Simulation summary

r²SCAN predicts that Li2MgHfZrN4 (P2/c) has a unit cell volume of 380.9 Å³, a number of atoms in the cell of 36 and a volume per atom of 10.58 Å³.

Stillinger-Weber (force field) gives zinc-blende HgSe (F-43m) a unit cell volume (8 atoms) of 225.2 Å³.

r²SCAN gives Pb7GaSn (P312) a unit cell volume of 266.8 Å³ and a number of formula units Z of 1.

GGA-PBEsol gives W3Mo5N8 (P-3m1) a unit cell volume (16 atoms) of 158.5 Å³ and a volume per atom of 9.905 Å³.

SevenNet-0 (machine-learned potential) gives K2AlH5 (P4/mmm) a unit cell volume of 123.2 Å³ and a number of formula units Z of 1.

B3PW91 predicts that LaLuO2Te (I4mm) has a unit cell volume of 203.9 Å³, a number of formula units Z of 2 and a volume per atom of 20.39 Å³.

r²SCAN gives RhPd3 (I4/mmm) a unit cell volume (8 atoms) of 118.1 Å³.

r²SCAN gives Zn2Ta3NbN8 (R-3m) a unit cell volume (hexagonal axes) of 497.3 Å³, a number of formula units Z of 3 and a volume per atom of 11.84 Å³.

GGA-PBE predicts that WTa2Pt (P4/mmm) has a unit cell volume (4 atoms) of 67.69 Å³.

DFT-LDA predicts that Zr2S3Se (P3m1) has a unit cell volume of 133.0 Å³ and a number of atoms in the cell of 6.

r²SCAN+rVV10 predicts that C19H13BrOS (P-1) has a unit cell volume of 713.3 Å³ and a number of atoms in the cell of 70.

r²SCAN gives TiIn2Ge (Pc) a unit cell volume (Z = 20) of 1721 Å³ and a volume per atom of 21.51 Å³.

r²SCAN predicts that monoclinic MoO2 (P21/c) has a unit cell volume of 131.4 Å³ and a number of formula units Z of 4.

r²SCAN gives Ru8Al3Ge4Si3 (P4/nmm) a unit cell volume (Z = 2) of 494.6 Å³.

GGA-PBE predicts that CuZnO2 (F-43m) has a unit cell volume (Z = 16) of 767.0 Å³.

GGA-PBE gives MgCdSe2 (R3m) a unit cell volume (hexagonal axes, 12 atoms) of 338.4 Å³.

GGA-PBE gives MgAl2Se4 (I-4) a unit cell volume (14 atoms) of 366.4 Å³ and a volume per atom of 26.17 Å³.

DFT-LDA gives Y2InGaO6 (R3) a unit cell volume (hexagonal axes) of 371.8 Å³ and a number of atoms in the cell of 30.

SevenNet-0 (machine-learned potential) gives IrPt2Pd2Ni3Si4 (Pm) a unit cell volume (12 atoms) of 160.3 Å³.

r²SCAN predicts that MgIrB (P6222) has a unit cell volume of 226.8 Å³ and a number of formula units Z of 6.

r²SCAN predicts that SrCaS2 (P4/mmm) has a unit cell volume (4 atoms) of 101.9 Å³.

r²SCAN gives Mg3Zn2Se2Te3 (R3m) a unit cell volume (hexagonal axes, 30 atoms) of 865.4 Å³.

r²SCAN gives IrNiCu5 (Cm) a unit cell volume of 165.2 Å³, a number of atoms in the cell of 14 and a volume per atom of 11.80 Å³.

GGA-PBEsol gives Mg3Pt4Cd (Fmmm) a unit cell volume of 502.4 Å³, a number of atoms in the cell of 32 and a volume per atom of 15.70 Å³.